Sc₅FeS₆ in #162
functional: HSE
remark: not the ground state
calculated electronic band gap: 0.00 eV

Ba3Sr5MnTi7O24 in Cm
functional: r²SCAN+U
mean atoms-in-molecules (AIM) charge on Ba: 1.56 e
mean atoms-in-molecules (AIM) charge on Sr: 1.63 e
mean atoms-in-molecules (AIM) charge on Mn: 2.01 e
mean atoms-in-molecules (AIM) charge on Ti: 2.37 e
mean atoms-in-molecules (AIM) charge on O: -1.31 e